Computed values

Crystal, Space group, System, Theory, Remark, Result, experimental value
CdZnTe2, #122, Te_Cd center, r2SCAN+rVV10 with HSE06 band edges, -, (-/2-) thermodynamic transition level above the valence band edge 1.48 eV; (-/2-) thermodynamic transition level below the conduction band edge 0.40 eV, -
WOBr4, #79, Nb_W center, hybrid DFT (HSE06), further charges may be stable, (0/-) thermodynamic transition level above the valence band edge 0.81 eV; (0/-) thermodynamic transition level below the conduction band edge 0.99 eV, -
CaZnF4, #88, V_Ca center, r2SCAN with HSE06 band edges, -, (0/2-) thermodynamic transition level above the valence band edge 1.14 eV; (0/2-) thermodynamic transition level below the conduction band edge 6.61 eV, -
3C-SiC, #216, Al_Si center, r2SCAN with HSE06 band edges, -, (0/-) thermodynamic transition level above the valence band edge 0.18 eV; (0/-) thermodynamic transition level below the conduction band edge 2.05 eV, "SiC (3C, F-43m): defect level above the valence band 0.254 eV (for Al, acceptor, cubic site, photoluminescence), defect level above the valence band 250 meV (for Al, 298 K, acceptor)"
Lu2WO6, #13, H_i center, hybrid DFT (HSE06), -, (+/0) thermodynamic transition level above the valence band edge 3.84 eV; (+/0) thermodynamic transition level below the conduction band edge 0.87 eV; (0/-) thermodynamic transition level above the valence band edge 4.34 eV; (0/-) thermodynamic transition level below the conduction band edge 0.37 eV, -
CdZn7Se8, #216, "Al_Zn center, site 24g at 0.0 0.25 0.25", r2SCAN with HSE06 band edges, further charges may be stable, (+/0) thermodynamic transition level above the valence band edge 2.19 eV; (+/0) thermodynamic transition level below the conduction band edge 0.02 eV, -
BeGeAs2, #122, O_As center, r2SCAN with HSE06 band edges, -, (0/-) thermodynamic transition level above the valence band edge 0.57 eV; (0/-) thermodynamic transition level below the conduction band edge 0.72 eV; (-/2-) thermodynamic transition level above the valence band edge 0.92 eV; (-/2-) thermodynamic transition level below the conduction band edge 0.37 eV, -
HgCdTe2, #115, In_Cd center, hybrid DFT (HSE06), further charges may be stable, (+/0) thermodynamic transition level above the valence band edge 0.72 eV; (+/0) thermodynamic transition level below the conduction band edge 0.00 eV, -
Li2Ba2SbAs, #187, "V_Li center, site 1a at 0 0 0", r2SCAN+rVV10 with HSE06 band edges, further charges may be stable, (0/-) thermodynamic transition level above the valence band edge 0.04 eV; (0/-) thermodynamic transition level below the conduction band edge 1.30 eV, -
BaMo3O10, #14, V_Ba center, r2SCAN with HSE06 band edges, -, (4+/3+) thermodynamic transition level above the valence band edge 0.50 eV; (4+/3+) thermodynamic transition level below the conduction band edge 3.26 eV; (3+/2+) thermodynamic transition level above the valence band edge 1.28 eV; (3+/2+) thermodynamic transition level below the conduction band edge 2.49 eV; (2+/2-) thermodynamic transition level above the valence band edge 1.71 eV; (2+/2-) thermodynamic transition level below the conduction band edge 2.05 eV, -
BaZnF4, #36, "V_F center, site 4a at 0 0.47 0.36", hybrid DFT (HSE06), -, (+/-) thermodynamic transition level above the valence band edge 5.22 eV; (+/-) thermodynamic transition level below the conduction band edge 1.92 eV, -
α-Bi2O2(SeO3), Aem2, "Mg on Bi's site, site 4c at 0.38 0.25 0.47", hybrid DFT (HSE06), -, (+/-) thermodynamic transition level above the valence band edge 0.64 eV; (+/-) thermodynamic transition level below the conduction band edge 3.42 eV, -
HfO2, #29, Na_Hf center, r2SCAN with HSE06 band edges, further charges may be stable, (2-/3-) thermodynamic transition level above the valence band edge 1.48 eV; (2-/3-) thermodynamic transition level below the conduction band edge 4.60 eV, -
InAs, -, Zr_In center, DD-RSH-CAM, further charges may be stable, (+/0) thermodynamic transition level above the valence band edge 0.47 eV; (+/0) thermodynamic transition level below the conduction band edge 0.00 eV, -
Sr(SCN)2, C2/c, interstitial S, hybrid DFT (HSE06), -, (-/2-) thermodynamic transition level above the valence band edge 3.52 eV; (-/2-) thermodynamic transition level below the conduction band edge 1.49 eV, -
HfZrO4, Pc, "Al on Hf's site next to Ga on Hf's site, an ordered alloy", hybrid DFT (HSE06), the host may rearrange around Al_Hf–Ga_Hf(0), (0/2-) thermodynamic transition level above the valence band edge 1.72 eV; (0/2-) thermodynamic transition level below the conduction band edge 3.86 eV, -
stannite Cu2ZnGeS4, -, F_S center, r2SCAN with HSE06 band edges, -, (+/-) thermodynamic transition level above the valence band edge 0.85 eV; (+/-) thermodynamic transition level below the conduction band edge 0.79 eV, -
BiTa7O19, #188, "Ti_Ta center, site 12l at 0.03 0.33 0.16", r2SCAN with HSE06 band edges, -, (3+/2+) thermodynamic transition level above the valence band edge 0.48 eV; (3+/2+) thermodynamic transition level below the conduction band edge 3.94 eV; (0/-) thermodynamic transition level above the valence band edge 0.91 eV; (0/-) thermodynamic transition level below the conduction band edge 3.50 eV, -
β-NaFeO2-type LiInSe2, -, Se_In center, r2SCAN+rVV10 with HSE06 band edges, -, (+/0) thermodynamic transition level above the valence band edge 1.05 eV; (+/0) thermodynamic transition level below the conduction band edge 1.60 eV; (0/-) thermodynamic transition level above the valence band edge 1.43 eV; (0/-) thermodynamic transition level below the conduction band edge 1.22 eV; (-/3-) thermodynamic transition level above the valence band edge 2.56 eV; (-/3-) thermodynamic transition level below the conduction band edge 0.10 eV, -
AgGaS2, Pna21, Ga vacancy, r2SCAN with HSE06 band edges, further charges may be stable, (2+/+) thermodynamic transition level above the valence band edge 0.27 eV; (2+/+) thermodynamic transition level below the conduction band edge 2.11 eV; (+/-) thermodynamic transition level above the valence band edge 0.87 eV; (+/-) thermodynamic transition level below the conduction band edge 1.52 eV; (-/2-) thermodynamic transition level above the valence band edge 1.39 eV; (-/2-) thermodynamic transition level below the conduction band edge 1.00 eV, -
YAlO3, #62, Y_i center, hybrid DFT (HSE06), -, (2+/+) thermodynamic transition level above the valence band edge 5.27 eV; (2+/+) thermodynamic transition level below the conduction band edge 2.16 eV; (+/0) thermodynamic transition level above the valence band edge 6.49 eV; (+/0) thermodynamic transition level below the conduction band edge 0.94 eV, -
Ca3Al2N4, C2/c, Mn on Al's site, hybrid DFT (HSE06), -, (2+/+) thermodynamic transition level above the valence band edge 0.83 eV; (2+/+) thermodynamic transition level below the conduction band edge 2.92 eV; (+/0) thermodynamic transition level above the valence band edge 1.29 eV; (+/0) thermodynamic transition level below the conduction band edge 2.46 eV; (0/-) thermodynamic transition level above the valence band edge 1.82 eV; (0/-) thermodynamic transition level below the conduction band edge 1.93 eV, -
hafnon (HfSiO4), -, W_Si center, DD-RSH-CAM, -, (2+/+) thermodynamic transition level above the valence band edge 4.06 eV; (2+/+) thermodynamic transition level below the conduction band edge 4.85 eV; (+/0) thermodynamic transition level above the valence band edge 5.67 eV; (+/0) thermodynamic transition level below the conduction band edge 3.25 eV, -
Cu2HgSiTe2Se2, #5, P_Si center, hybrid DFT (HSE06), -, (+/0) thermodynamic transition level above the valence band edge 0.84 eV; (+/0) thermodynamic transition level below the conduction band edge 0.00 eV, -